Computed values

Task: estimate the HSE06 result for Li2NiGeO4 (C2/m).
Answer: calculated E_gap 4.6 eV

Task: estimate the HSE06 result for Zn4Sb2Te3 (P-4m2, No. 115).
Answer: calculated E_gap 1.5 eV

Q: What does r2SCAN+rVV10 give for Ag2ZnPtS4 (P1)?
A: The calculated E_gap is 0.0 eV.

Task: estimate the HSE06 result for Pa8ZrS17 (C2/m).
Answer: calculated E_gap 0.0 eV